Calculations on Pb₂Cu₂Cl₇ in C2/m, #12 with r²SCAN+rVV10 yield a formation energy relative to the convex hull of 87 meV atom⁻¹, a cohesive energy of 3.20 eV atom⁻¹, a theoretical density of 4.38 g/cm^3 and a heat of formation with spin-orbit effects included of -0.997 eV atom⁻¹.
With r²SCAN, we obtain for Np₂O₂BrCl in P4mm, #99 a formation energy relative to the convex hull of 0.0 meV atom⁻¹, a cohesive energy of 5.91 eV atom⁻¹, a theoretical density of 8.78 g/cm^3 and a heat of formation with spin-orbit effects included of -2.990 eV atom⁻¹.
Calculations on Ba₄AgAu in C2/c, #15 with r²SCAN+rVV10 yield a formation energy relative to the convex hull of 57 meV atom⁻¹, a cohesive energy of 2.94 eV atom⁻¹, a theoretical density of 4.84 g/cm^3 and a heat of formation with spin-orbit effects included of -0.286 eV atom⁻¹.
Calculations on C₅H₁₂N₂O₃ in P2/c, #13 with r²SCAN+rVV10 yield a formation energy relative to the convex hull of 152 meV atom⁻¹, a cohesive energy of 4.27 eV atom⁻¹ and a theoretical density of 1.39 g/cm^3.
With r²SCAN+rVV10, we obtain for Sb₃AsS₆ in P2₁/m, #11 a formation energy relative to the convex hull of 73 meV atom⁻¹, a cohesive energy of 3.20 eV atom⁻¹, a theoretical density of 4.25 g/cm^3 and a heat of formation with spin-orbit effects included of -0.202 eV atom⁻¹.
Calculations on pyrite-type zinc diselenide with r²SCAN yield a formation energy relative to the convex hull of 135 meV atom⁻¹, a cohesive energy of 2.61 eV atom⁻¹ and a theoretical density of 5.91 g/cm^3.
Calculations on Tl₂VHCl₆ in P2₁/c, #14 with r²SCAN+U+rVV10 yield a formation energy relative to the convex hull of 29 meV atom⁻¹, a theoretical density of 4.37 g/cm^3 and a heat of formation with spin-orbit effects included of -1.140 eV atom⁻¹.
With r²SCAN, we obtain for GeAs2O4 in P21/c a formation energy relative to the convex hull of 147 meV atom⁻¹, a cohesive energy of 4.23 eV atom⁻¹ and a theoretical density of 4.24 g/cm^3.
Calculations on LaCuMgS₃ in P2₁/m, #11 with r²SCAN yield a formation energy relative to the convex hull of 38 meV atom⁻¹, a cohesive energy of 4.72 eV atom⁻¹ and a theoretical density of 4.41 g/cm^3.
With r²SCAN, we obtain for NbO(AsO₄) in Pna2₁, #33 a formation energy relative to the convex hull of 7 meV atom⁻¹, a cohesive energy of 5.46 eV atom⁻¹ and a theoretical density of 3.83 g/cm^3.
Calculations on SrHfN₂ in I4̄2d, #122 with r²SCAN yield a formation energy relative to the convex hull of 75 meV atom⁻¹, a cohesive energy of 5.97 eV atom⁻¹, a theoretical density of 6.94 g/cm^3 and a heat of formation with spin-orbit effects included of -1.542 eV atom⁻¹.
With r²SCAN, we obtain for NaGd2RuO6 in P21/c a formation energy relative to the convex hull of 0.0 meV atom⁻¹, a cohesive energy of 5.85 eV atom⁻¹ and a theoretical density of 7.17 g/cm^3.